compound	space group	functional	result
ZrIrSb	P$\bar{6}$2m, hexagonal	PBEsol	unit cell volume 172.9 Å³; number of atoms in the cell 9
Ca2ZrCu4	R-3m	r²SCAN	unit cell volume (hexagonal axes, 21 atoms) 464.7 Å³; volume per atom 22.13 Å³
Cu4PtAl5	P4/mmm	r²SCAN	unit cell volume (10 atoms) 133.4 Å³
Sr$_2$OBr$_2$	Cmmm, orthorhombic	PBEsol	unit cell volume 258.8 Å³; number of atoms in the cell 10
Ba3SiO	Pm-3m	PBE	unit cell volume 159.3 Å³; number of atoms in the cell 5
Ba2GeSiN4	I-4	HSE06	unit cell volume 239.3 Å³; number of formula units Z 2
OsPdP	F$\bar{4}$3m, cubic	PET-OMat-S (machine-learned potential)	unit cell volume (12 atoms) 177.0 Å³; volume per atom 14.75 Å³
LaNi$_2$As$_2$	P$\bar{3}$m1, trigonal	PET-OMat-S (machine-learned potential)	unit cell volume 95.94 Å³; number of atoms in the cell 5
EuPdZn	Pnma, orthorhombic	r²SCAN	unit cell volume 251.4 Å³; number of atoms in the cell 12; volume per atom 20.95 Å³
CaGa$_2$O$_4$	Fd$\bar{3}$m, cubic	r²SCAN+rVV10	unit cell volume (Z = 8) 651.3 Å³; volume per atom 11.63 Å³
CsOs2O6	Fd-3m	SCAN	unit cell volume 1038 Å³; number of formula units Z 8; volume per atom 14.41 Å³
HfZrTi6N8	Fmmm	GFN1-xTB (tight binding)	unit cell volume (64 atoms) 601.5 Å³